[r2SCAN meta-GGA] Sr₃Gd₄O₉ (space group R3): phonon free energy Fph(50 K) = 47 meV atom⁻¹, phonon free energy Fph(100 K) = 44 meV atom⁻¹, phonon free energy Fph(200 K) = 30 meV atom⁻¹, phonon free energy Fph(298 K) = 6 meV atom⁻¹, phonon free energy Fph(600 K) = -106 meV atom⁻¹, phonon free energy Fph(1000 K) = -312 meV atom⁻¹
[HSE06 hybrid DFT] DyPSe₃S (space group P-1), F on the S site (FS) (remark: 4f levels left out): (+/0) charge transition level above the VBM = 0.80 eV, (+/0) charge transition level below the CBM = 1.33 eV, (0/-) charge transition level above the VBM = 1.13 eV, (0/-) charge transition level below the CBM = 0.99 eV
[r2SCAN meta-GGA] NiPd₈Au₂ (space group P-1): DOS at the Fermi level = 0.87 per eV per atom
[r2SCAN meta-GGA] Sr₂ScRhO₅ (space group Cmc2₁): dNN(Sc–O) = 1.95 Å, dNN(Rh–O) = 2.08 Å, dNN(Sr–O) = 2.37 Å
[r²SCAN with HSE06 band edges] Ba4Sn3O10 (space group I4/mmm), Al on Sn's site, site 2a at 0 0 0, in the growth that favours it most: defect formation energy ΔHD,q (q = +2, EF = EV) = 0.54 eV, defect formation energy ΔHD,q (q = -1, EF = EV) = 2.84 eV
[r2SCAN meta-GGA] ZnScGaSe₃Te (space group P1): lowest ω_opt(Γ) (< 0 if imaginary) = 58.04 cm^-1, mean electronic dielectric constant ε∞ = 6.557, long-wavelength index of refraction (isotropic average) = 2.561
[HSE06 hybrid DFT] RaEuCuFeO₅ (space group P4mm): magnitude of the largest Eu magnetic moment within atomic spheres = 5.94 μB, magnitude of the largest Fe magnetic moment within atomic spheres = 3.76 μB, magnitude of the largest Cu magnetic moment within atomic spheres = 0.67 μB, magnitude of the largest O magnetic moment within atomic spheres = 0.23 μB
[r²SCAN+rVV10] LaAg₃Se₃ (space group R-3): in-plane electron effective mass m*ab = 0.22 m_e, electron effective mass along c = 0.20 m_e
[r2SCAN meta-GGA] SrCu₂GeSe₄ (space group Ama2): mean Bader atomic volume of strontium = 19.9 Å^3, mean Bader atomic volume of copper = 15.1 Å^3, mean Bader atomic volume of germanium = 16.2 Å^3, mean Bader atomic volume of selenium = 31.1 Å^3
[the study of doping limits (r²SCAN, against HSE06's band edges)] zinc-blende MgSe (space group F-43m): EC − EF at the n-type doping limit = -0.75 eV, p-type doping limit relative to the valence band maximum = 0.38 eV
[DFT (PBEsol)] LiMgN3O6 (space group R3m) (remark: doubtful): orientationally averaged effective hole mass (harmonic average) = 2.513 m_e
[r²SCAN+rVV10 shifted to the HSE06 gap] Ba₃Sb₂P (space group P-62m): theoretical absorption onset relative to the band gap = 0.74 eV, photon energy hν at the 10 per micron onset of direct absorption = 1.71 eV, ideal solar cell efficiency for a 0.5 μm thick absorber with direct absorption only = 13.7 %
[r2SCAN meta-GGA] PdTiTeO₆ (space group P-31c): highest spin moment in any atom-centred sphere = 1.35 μB, splitting between spin-up and spin-down bands averaged over the top 1 eV of filled states = 0.010 eV, splitting between spin-up and spin-down bands averaged over the bottom 1 eV of empty states = 0.013 eV, energy difference E_non-AM − EAM between the most stable non-altermagnetic and altermagnetic orders = 6.3 meV per magnetic atom
[DFT (PBEsol)] Hf₃TiSn₈ (space group P422): compression modulus = 41 GPa
[r2SCAN meta-GGA] magnesium dititanate (MgTi₂O₅) (space group Cmcm): energy separation between the two highest valence bands = 0.38 eV
[r²SCAN+U] MgZnCoF6 (space group P-31c), (10-12) surface, ending in 2 F over 2 F and ZnCo, from the bulk band edges: VBM depth below vacuum = 7.78 eV
[a dielectric-dependent hybrid + SOC] SrZrO₃/SrZr₀.₇₅Sn₀.₂₅O₃ heterojunction on a (001) KTaO₃ substrate: valence band offset (SrZrO₃ relative to SrZr₀.₇₅Sn₀.₂₅O₃) = 0.0727 eV, theoretical band gap Eg of SrZrO₃ = 5.90 eV, theoretical band gap Eg of SrZr₀.₇₅Sn₀.₂₅O₃ = 6.43 eV
[r²SCAN+rVV10] BaZr4Te8 (space group R-3m): mean Bader atomic volume of barium = 30.1 Å^3, mean Bader atomic volume of zirconium = 15.4 Å^3, mean Bader atomic volume of tellurium = 44.8 Å^3
[AM05] Mg4BiSbN6 (space group Cm) (remark: doubtful: it includes the strain energy of another functional's geometry): ΔE_mix vs. Cmc21 Mg₂SbN₃ and Cmc21 Mg₂BiN₃ = 1.900 meV atom⁻¹
[HSE06 hybrid DFT] SrRh₂O₄ (space group Pnma): theoretical electronic band gap = 2.48 eV
[isotropic Eliashberg theory in r²SCAN] Sc3ZrN3 (space group Cm), spin-orbit: if heavy: isotropic Eliashberg Tc (r2SCAN, SOC-corrected where applicable) = 0.0 K
[MACE-MPA-0 (machine-learned potential)] Ag₂TeI₄ (space group I4/m): volume = 40.3 Å³ per atom
[HSE06 hybrid DFT] Y2SeS2 (space group Immm): electronic dielectric constant = 5.42, index of refraction (n) = 2.33, birefringence = 0.125, reflectance R (hν < Eg) = 0.159, αel = 19.4 Å³ per formula unit
[r²SCAN+U] NiV₂Te₂O₁₀ (space group P-1), temp. 600 K: median mean free path of heat-carrying phonons = 8.8 nm, median velocity of the phonons responsible for heat conduction = 2.8 km/s, median relaxation time τ of the heat carriers = 3.2 ps
[r2SCAN meta-GGA] HfCoSn (space group P-62m): DOS at the Fermi level = 0.21 per eV per atom
[r2SCAN meta-GGA] BaZnOSe (space group P63mc): volumetric mass density = 5.37 g/cm^3, energy relative to competing phases = 38 meV atom⁻¹, cohesive energy per atom = 4.19 eV/atom
[r2SCAN meta-GGA] La₄NiIr (space group C2/m): 46 component of the elastic stiffness tensor in Voigt notation = 5.2 GPa
[DFT (PBEsol)] LiTiPb₂O₆ (space group R3): volume = 12.5 Å³ per atom
[r2SCAN meta-GGA] (212) TiZn₂Ga surface (space group P4/mmm): WF = 4.16 eV
[r²SCAN+rVV10] Cu₈Hg₄AuSi₃Te₈Se₈ (space group C2) (remark: with spin-orbit coupling): energy relative to competing phases = 71 meV atom⁻¹
[DFT (PBEsol)] WTiV₂C₄ (space group Pmm2): volume = 9.7 Å³ per atom
[r2SCAN meta-GGA] Mo3Mn3N (space group Fd-3m): DOS at the Fermi level = 0.40 per eV per atom